DFT results

Compound, Symmetry, Method, Energy of the lowest-lying plasmon mode for the most conducting or the mean polarization [eV]
tetragonal BaPb2Sb, P4/mmm, "r²SCAN+rVV10, for the best-conducting or the mean polarisation", 12.16